r²SCAN gives tetragonal Cs$_{2}$NiXeF$_{6}$ (I4/mmm) (ISPIN = 1) a ρ$_{calc}$ of 4.27 g/cm3 and an E$_{coh}$ per atom of 3.34 eV per atom.

r2SCAN+rVV10 predicts that monoclinic Bi$_{6}$Cd$_{3}$Te$_{2}$Cl$_{8}$ (C2/m) has a ρ$_{calc}$ of 6.19 g/cm3, an energy above the convex hull of competing phases of 46 meV per atom and an E$_{coh}$ per atom of 2.69 eV per atom.

GGA-PBE gives tetragonal Mg$_{2}$Nb$_{4}$O$_{7}$ (P4/mmm) a ρ$_{calc}$ of 5.81 g/cm3, an energy above the convex hull of competing phases of 124 meV per atom, an E$_{coh}$ per atom of 6.33 eV per atom and a total DOS at the Fermi energy of 0.18 per eV per atom.

r²SCAN predicts that Li2Ga7 (R3m) has a ρ$_{calc}$ of 4.91 g/cm3, an energy above the convex hull of competing phases of -27 meV per atom and an E$_{coh}$ per atom of 2.79 eV per atom.

r²SCAN gives half-Heusler VCoGe a ρ$_{calc}$ of 7.41 g/cm3, an energy above the convex hull of competing phases of -95 meV per atom and an E$_{coh}$ per atom of 4.80 eV per atom.

GGA-PBE predicts that trigonal Hf$_{2}$ZrS$_{6}$ (P$\bar{3}$1m) has a ρ$_{calc}$ of 4.47 g/cm3, an energy above the convex hull of competing phases of 0 meV per atom and an E$_{coh}$ per atom of 5.73 eV per atom.

r2SCAN+rVV10 predicts that rock-salt ZrAs has a ρ$_{calc}$ of 6.84 g/cm3, an E$_{coh}$ per atom of 5.81 eV per atom and a total DOS at the Fermi energy of 0.497 per eV per atom.

r2SCAN+rVV10 predicts that tetragonal Li$_{2}$MgSnSe$_{4}$ (I$\bar{4}$) has a ρ$_{calc}$ of 3.86 g/cm3, an energy above the convex hull of competing phases of -9 meV per atom and an E$_{coh}$ per atom of 3.50 eV per atom. When Li2MgSnSe4 (orthorhombic) is measured, the density is 3.867 g/cm³ (calculated from X-ray cell).

r2SCAN+rVV10 gives monoclinic K$_{2}$TeI$_{2}$Cl$_{4}$ (C2/m) a ρ$_{calc}$ of 3.22 g/cm3, an energy above the convex hull of competing phases of 76 meV per atom and an E$_{coh}$ per atom of 2.62 eV per atom.

r²SCAN predicts that rhombohedral SrNi$_{3}$ (R$\bar{3}$m) has a ρ$_{calc}$ of 7.12 g/cm3, an energy above the convex hull of competing phases of 77 meV per atom, an E$_{coh}$ per atom of 3.89 eV per atom and a total DOS at the Fermi energy of 0.73 per eV per atom.

r²SCAN gives triclinic La$_{4}$Fe$_{3}$O$_{12}$ (P$\bar{1}$) a ρ$_{calc}$ of 6.38 g/cm3, an energy above the convex hull of competing phases of -24 meV per atom and an E$_{coh}$ per atom of 6.08 eV per atom.

r2SCAN+rVV10 predicts that Y3TiBi5 (P63/mcm) has a ρ$_{calc}$ of 9.28 g/cm3, an energy above the convex hull of competing phases of 70 meV per atom, an E$_{coh}$ per atom of 4.17 eV per atom and a total DOS at the Fermi energy of 0.35 per eV per atom.

r²SCAN gives trigonal Ca$_{3}$CdPb$_{2}$ (P$\bar{3}$m1) a ρ$_{calc}$ of 6.17 g/cm3, an energy above the convex hull of competing phases of 25 meV per atom, an E$_{coh}$ per atom of 2.75 eV per atom and a total DOS at the Fermi energy of 0.55 per eV per atom.

r²SCAN gives monoclinic Li$_{2}$Mn$_{3}$O$_{5}$ (C2/m) a ρ$_{calc}$ of 4.63 g/cm3, an E$_{coh}$ per atom of 4.82 eV per atom and a total DOS at the Fermi energy of 0.13 per eV per atom.

r²SCAN gives monoclinic AgTi$_{2}$S$_{4}$ (C2/c) a ρ$_{calc}$ of 4.13 g/cm3, an energy above the convex hull of competing phases of 19 meV per atom, an E$_{coh}$ per atom of 4.71 eV per atom and a total DOS at the Fermi energy of 0.49 per eV per atom.

r²SCAN predicts that orthorhombic SrGeF$_{4}$ (Cmcm) has a ρ$_{calc}$ of 4.13 g/cm3, an energy above the convex hull of competing phases of 131 meV per atom and an E$_{coh}$ per atom of 4.68 eV per atom.